Simulation summary

YC2 on diamond(001) by r²SCAN with HSE06 band edges (remark: this method failed its lab check) => barrier height ΦBn 4.83 eV, barrier height ΦBp 0.47 eV
KErO2 [R-3m], Ba on K's site, in the growth that favours it most by r²SCAN with HSE06 band edges (remark: further charges may be stable) => defect formation enthalpy with the Fermi energy at midgap -0.32 eV